First-principles data

crystal & symmetry & theory & result \\
\hline
Co$_{3}$Sn$_{2}$Ti$_{2}$ & R3m & r²SCAN & energy above the convex hull 23 meV/atom; atomization energy per atom 4.64 eV per atom; total DOS at the Fermi energy 0.67 per eV per atom; bare electronic specific heat coefficient γ 10.99 mJ/(mol K²); ρ 7.98 g/cm3; energy of formation including the spin-orbit interaction -0.349 eV per atom \\
LiPdGa2 & Fm-3m & r²SCAN & energy above the convex hull 8 meV/atom; atomization energy per atom 3.36 eV per atom; total DOS at the Fermi energy 0.20 per eV per atom; bare electronic specific heat coefficient γ 1.92 mJ/(mol K²); ρ 7.37 g/cm3 \\